With PBEsol, we obtain for Nb2CN (R-3m, #166) a conventional cell volume (hexagonal axes) of 129.9 Å³, a number of formula units Z of 3 and a volume per atom of 10.83 Å³.

With PET-MAD-S 1.6+D3(BJ) (machine-learned potential), we obtain for AuBiBr4 (Cmmm, #65) a conventional cell volume of 397.2 Å³ and a number of atoms in the cell of 12.

Calculations on La2Ag2Al (Immm, #71) with r²SCAN yield a conventional cell volume of 255.8 Å³ and a number of formula units Z of 2.

Calculations on RbPSe6 (Pca21, #29) with vdW-DF-cx yield a conventional cell volume of 890.2 Å³ and a number of formula units Z of 4.

Calculations on rhombohedral sulfur (R-3, #148) with HSE06+D3 yield a conventional cell volume (hexagonal axes, 18 atoms) of 402.8 Å³.

Calculations on SmThNF4 (R-3m, #166) with PBEsol yield a conventional cell volume (hexagonal axes) of 567.0 Å³ and a number of atoms in the cell of 42.

With MACE-MPA-0 (machine-learned potential), we obtain for MgCo4In3 (P4/mmm, #123) a conventional cell volume of 119.5 Å³ and a number of atoms in the cell of 8.

Calculations on Ge2P2Se6 (R-3, #148) with r2SCAN+rVV10 yield a conventional cell volume (hexagonal axes, Z = 3) of 750.0 Å³.